Ag3As11 (Cm)
functional: r2SCAN+rVV10
d_NN(As–As): 2.43 Å
nearest-neighbour bond length d(Ag–As): 2.57 Å

Ca4Ag5Sn3 (Cm)
functional: r2SCAN meta-GGA
nearest-neighbour bond length d(Ag–Sn): 2.75 Å
d_NN(Ag–Ag): 2.77 Å
nearest-neighbour bond length d(Ca–Ag): 3.17 Å

ScNi3C (Pm-3m)
functional: r2SCAN meta-GGA
nearest-neighbour bond length d(Ni–C): 1.92 Å
nearest-neighbour bond length d(Sc–Ni): 2.72 Å

Zr2Pt2Ge (P4/mbm)
functional: r2SCAN meta-GGA
nearest-neighbour bond length d(Zr–Pt): 2.69 Å
nearest-neighbour bond length d(Pt–Ge): 2.89 Å

Rb3TlBr4 (I4/mmm)
functional: r2SCAN+rVV10
nearest-neighbour bond length d(Tl–Br): 3.33 Å
nearest-neighbour bond length d(Rb–Br): 3.39 Å

Nb5Pd2 (I4/mmm)
functional: r2SCAN meta-GGA
nearest-neighbour bond length d(Nb–Pd): 2.72 Å
d_NN(Nb–Nb): 2.85 Å

Au5Ge2Sb2 (C2/m)
functional: r2SCAN meta-GGA
nearest-neighbour bond length d(Au–Ge): 2.58 Å
nearest-neighbour bond length d(Au–Sb): 2.71 Å

AgCl2 (silver(II) chloride) (C2/m)
functional: r2SCAN+rVV10
nearest-neighbour bond length d(Ag–Cl): 2.46 Å